According to rev-vdW-DF2, PdSiS3 (Pmma) has a calculated bandgap of 0.91 eV.
At the r2SCAN+U+rVV10 level, WSCl4 (P-1) shows a calculated bandgap of 2.30 eV.
According to r2SCAN+rVV10, ZnPo (F-43m) has a calculated bandgap of 0.17 eV.
According to HSE06 hybrid DFT, NiGa2Cl8 (C2/c) has a calculated bandgap of 4.40 eV.
At the HSE06 hybrid DFT level, FeAs4 (C2/m) shows a calculated bandgap of 0.68 eV.
According to DFT-LDA, TiCdCu2S4 (I-42m) has a calculated bandgap of 0.68 eV.
According to HSE06 hybrid DFT, MgLaKBr6 (P-31c) has a calculated bandgap of 5.41 eV.
According to r2SCAN+rVV10, SnSrOSe (Pnma) has a calculated bandgap of 1.75 eV.